crystal, symmetry, theory, remark, result
ZnTi2N, Cmcm, r2SCAN+rVV10, -, unit cell volume 199.7 Å³; number of formula units Z 4; volume per atom 12.48 Å³
lithium barium phosphate, P31c, r²SCAN, -, unit cell volume (14 atoms) 197.1 Å³; volume per atom 14.08 Å³
2H-SnS2, P-3m1, HSE06+D3, -, unit cell volume (Z = 1) 65.37 Å³; volume per atom 21.79 Å³
ScSrBa2, P4mm, PET-MAD-S 1.6 (machine-learned potential), -, unit cell volume 193.5 Å³; number of atoms in the cell 4
NiGe2SeTe2, I4/mmm, PET-OMat-S (machine-learned potential), not the ground state, unit cell volume (12 atoms) 278.1 Å³
PdMn2, Pnma, r²SCAN, -, unit cell volume 177.0 Å³; number of formula units Z 4; volume per atom 14.75 Å³
hcp hafnium, P6_3/mmc, r²SCAN, -, unit cell volume (2 atoms) 44.70 Å³; volume per atom 22.35 Å³
Cd2Hg5, C2/m, r2SCAN+rVV10, -, unit cell volume (14 atoms) 329.6 Å³
Ti2SnPb3O9, P4/mmm, MACE-MPA-0 (machine-learned potential), -, unit cell volume (Z = 1) 195.5 Å³; volume per atom 13.03 Å³
Au2Cd4Pd, P-4m2, PET-MAD-S 1.6 (machine-learned potential), -, unit cell volume (Z = 1) 139.0 Å³
ordered Sc0.5In0.5N, P4/mmm, LDA, -, unit cell volume 46.88 Å³; number of atoms in the cell 4
PuMnRbO6, P312, r²SCAN, -, unit cell volume 148.0 Å³; number of atoms in the cell 9
Zn3Ca, Pm-3m, MS1, -, unit cell volume (Z = 1) 81.36 Å³
Tc2Ir3Pt, Amm2, r²SCAN, -, unit cell volume 171.4 Å³; number of formula units Z 2
V6GeSi, Pm-3, PBE, -, unit cell volume 105.8 Å³; number of formula units Z 1; volume per atom 13.22 Å³
BiInTlH, P3m1, rev-vdW-DF2, -, unit cell volume 106.0 Å³; number of atoms in the cell 4
CuZn7Ge8N16, P1, r²SCAN, -, unit cell volume 362.6 Å³; number of formula units Z 1; volume per atom 11.33 Å³
cesium hexachlorogermanate, Fm-3m, PBEsol, -, unit cell volume (36 atoms) 1063 Å³
Ir2Al2Si, P-3m1, r²SCAN, -, unit cell volume (Z = 1) 75.05 Å³
Au3Sm3Sb4, I-43d, r2SCAN+rVV10, -, unit cell volume (40 atoms) 984.0 Å³
KLuS2, R-3m, r2SCAN+rVV10, -, unit cell volume (hexagonal axes) 291.5 Å³; number of formula units Z 3
AlYLu2O6, R-3, OFR2, -, "unit cell volume (hexagonal axes, 30 atoms) 365.5 Å³"
Zn2Ag5La5, C2/m, r²SCAN, -, unit cell volume (Z = 2) 633.8 Å³
hexagonal diamond Si, P63/mmc, LDA, -, unit cell volume (4 atoms) 79.45 Å³
Sn2BaS5, Pccn, PBE+D3, -, unit cell volume 800.0 Å³; number of formula units Z 4; volume per atom 25.00 Å³
Pd2SrGe2, I4/mmm, SCAN, -, unit cell volume 196.7 Å³; number of atoms in the cell 10; volume per atom 19.67 Å³
Cu2NCl, C2, PBEsol, -, unit cell volume 127.8 Å³; number of atoms in the cell 8
V4NbHf, F-43m, r²SCAN, -, unit cell volume 374.6 Å³; number of atoms in the cell 24; volume per atom 15.61 Å³
In5N4P, R3m, PET-OMAD-S (machine-learned potential), -, "unit cell volume (hexagonal axes, 30 atoms) 515.9 Å³"
GaInZr4C2, R-3m, r²SCAN, -, unit cell volume (hexagonal axes) 422.5 Å³; number of formula units Z 3
Nb3HfC4, P-43m, PET-OMAD-S (machine-learned potential), -, unit cell volume (Z = 1) 113.9 Å³; volume per atom 14.24 Å³
GeW2S6, P-6m2, r2SCAN+rVV10, -, unit cell volume (Z = 1) 173.0 Å³